First-principles data

Crystal & Space group & Case & Method & Remark & Result \\
\hline
BaSr2WN4 & Pmn21 & - & r²SCAN & - & electron effective mass 0.86 m0 \\
orthorhombic PbTe$_{2}$ & Pnnm, orthorhombic & (001)-oriented surface, 9.5 Å slab & GGA-PBEsol & - & calculated VBM–CBM gap 0.47 eV \\
monoclinic La$_{5}$Nb$_{2}$O$_{12}$ & C2/m, monoclinic & - & r²SCAN & - & bulk-to-shear modulus ratio 2.53; v$_{l}$ 6.00 km/s; shear wave velocity 3.05 km/s; Debye velocity 3.42 km/s; Debye temperature θ$_{D}$ 407 K; glass limit of κ$_{lat}$ 1.1 W m-1 K-1 \\
F-43m InSb(110) on P-4m2 HgCdTe2(112) [zincblende (110)], fit 3 & - & - & r2SCAN+rVV10 with dielectric-dependent hybrid r2SCAN band edges & not checked against measurements & valence-band edge of InSb above that of HgCdTe$_{2}$ 0.43 eV; conduction-band edge of InSb above that of HgCdTe$_{2}$ 0.00 eV \\